{"formula": "CClF3", "sg": "Cmc2_1, No. 36", "case": "at 6 GPa", "xc": "rVV10", "remark": "without LO-TO splitting", "highest optical phonon frequency at Γ [cm-1]": 1086}
{"formula": "Zn2NiSc3", "sg": "P4/mmm, No. 123", "xc": "MACE-MPA-0 (machine-learned potential)", "remark": "without LO-TO splitting", "highest optical phonon frequency at Γ [cm-1]": 212}
{"formula": "PdRb2AsP", "sg": "P2_1/m, No. 11", "case": "+1.2% biaxial strain parallel to (001)", "xc": "PBEsol", "remark": "without LO-TO splitting", "highest optical phonon frequency at Γ [cm-1]": 400}
{"formula": "CuLiSe", "sg": "F-43m, No. 216", "xc": "SG4", "remark": "without LO-TO splitting", "highest optical phonon frequency at Γ [cm-1]": 346}
{"formula": "ReSr2LiN4", "sg": "P2_1/m, No. 11", "xc": "r²SCAN", "remark": "without LO-TO splitting", "highest optical phonon frequency at Γ [cm-1]": 973}
{"formula": "Fe3Al3Si", "sg": "R-3m", "xc": "PBEsol", "remark": "without LO-TO splitting", "highest optical phonon frequency at Γ [cm-1]": 463}
{"formula": "Rh2Pd", "sg": "Immm, No. 71", "xc": "MACE-MPA-0 (machine-learned potential)", "remark": "without LO-TO splitting", "highest optical phonon frequency at Γ [cm-1]": 184}
{"formula": "NbIrTiAl", "sg": "F-43m", "xc": "PBEsol", "remark": "not the ground state; without LO-TO splitting", "highest optical phonon frequency at Γ [cm-1]": 311}